Calculated properties

DFT-r2SCAN gives calcium gallate (CaGa2O4) (space group P2_1/m) (temperature: 300, carriers: electrons, doping: 19) an n-type power factor anisotropy at 300 K (AMSET, best-axis peak over worst-axis value at the same doping) of 1.1, a peak n-type ZT at 300 K with an assumed lattice thermal conductivity of 0.09, a CBM deformation potential E_def of 5.9 eV, an ε∞ (AMSET input) of 3.5, an AMSET input static dielectric constant ε0 of 11.8 and an effective polar optical phonon energy of 71 meV.